Calculated properties

Cu3Au-type Pt3Zn(111) surface, outermost layer Pt3Zn, subsurface Pt3Zn by r2SCAN → half the trace of the surface stress tensor (tensile positive) 3.1 N/m
GeSb2Te4 [Pbam], (110) surface, ending in Sb over 2 Te by r²SCAN+rVV10 → half the trace of the surface stress tensor (tensile positive) 0.1 N/m
CaGa4(112) surface [I4/mmm, No. 139], outermost layer Ga, subsurface CaGa2 by r2SCAN → half the trace of the surface stress tensor (tensile positive) 2.6 N/m
N3ScTi2(010) surface [Immm, No. 71], outermost layer N3ScTi2, subsurface N3ScTi2 by r2SCAN → half the trace of the surface stress tensor (tensile positive) 3.8 N/m
baddeleyite-type NbON [P21/c], (001) surface, ending in N over O by r2SCAN → half the trace of the surface stress tensor (tensile positive) 2.6 N/m
LaZrNi2Ge2 [P-3m1], (10-10) surface, ending in NiGe over LaZr by r2SCAN → half the trace of the surface stress tensor (tensile positive) 0.7 N/m
S3Sb2(20-1) surface [C2/m, No. 12], outermost layer SbS, subsurface SbS and S by r²SCAN+rVV10 → half the trace of the surface stress tensor (tensile positive) 0.0 N/m
BaCuO4(100) surface [P-1, No. 2], outermost layer O, subsurface O and O by r2SCAN → half the trace of the surface stress tensor (tensile positive) 0.3 N/m
Ca6O8Ta(110) surface [Fm-3m, No. 225], outermost layer a half-occupied layer of Ca, subsurface 2 O by r2SCAN → half the trace of the surface stress tensor (tensile positive) 0.0 N/m
ZrVSi [P4/nmm], (101) surface, ending in half a plane of Si over V by r2SCAN → half the trace of the surface stress tensor (tensile positive) 1.6 N/m
CuS2Y(001) surface [P212121, No. 19], outermost layer S, subsurface YCu by r2SCAN → half the trace of the surface stress tensor (tensile positive) 1.1 N/m
HfSi2Zr2(100) surface [P4/mbm, No. 127], outermost layer a half-occupied layer of Hf, subsurface Si by r2SCAN → half the trace of the surface stress tensor (tensile positive) 1.6 N/m
NiV2O6·4H2O [C2/c], (100) surface, ending in O over VH by r²SCAN+U → half the trace of the surface stress tensor (tensile positive) 1.2 N/m
four-layer hexagonal BaO3Ru(10-10) surface, outermost layer a half-occupied layer of Ba2O2, subsurface 2 O by r2SCAN → half the trace of the surface stress tensor (tensile positive) 0.0 N/m
AgCa2Sr(100) surface [Cmcm, No. 63], outermost layer AgCa2Sr, subsurface AgCa2Sr by r2SCAN → half the trace of the surface stress tensor (tensile positive) 0.6 N/m
Ce3ClGa4(101) surface [I4/mcm, No. 140], outermost layer a half-occupied layer of Cl, subsurface Ga by r2SCAN → half the trace of the surface stress tensor (tensile positive) 0.8 N/m
Sb4Te3 [R-3m], (10-11) surface, ending in Te over Sb by r²SCAN+rVV10 → half the trace of the surface stress tensor (tensile positive) 0.7 N/m
Ta3W(111) surface [Cmmm, No. 65], outermost layer a half-occupied layer of W, subsurface Ta by r2SCAN → half the trace of the surface stress tensor (tensile positive) 3.2 N/m
Pd2Si2Y(001) surface [I4/mmm, No. 139], outermost layer a half-occupied layer of Y, subsurface Si by r2SCAN → half the trace of the surface stress tensor (tensile positive) 0.8 N/m
AgMg2InSe4 [Cm], (010) surface, ending in AgMg2InSe4 over AgMg2InSe4 by r²SCAN+rVV10 → half the trace of the surface stress tensor (tensile positive) 0.4 N/m
Er2O2Se(10-10) surface [P-3m1, No. 164], outermost layer a half-occupied layer of Se, subsurface ErO by r2SCAN (remark: 4f levels left out) → half the trace of the surface stress tensor (tensile positive) -0.1 N/m
fluorite-type Al2Cu(111) surface, outermost layer Al, subsurface Cu by r2SCAN → half the trace of the surface stress tensor (tensile positive) 0.4 N/m
RbV3O8 [P21/m], (010) surface, ending in VO over O by r2SCAN → half the trace of the surface stress tensor (tensile positive) -0.4 N/m
N2ScTa(0001) surface [P63/mmc, No. 194], outermost layer a half-occupied layer of Sc, subsurface N by r2SCAN → half the trace of the surface stress tensor (tensile positive) 0.3 N/m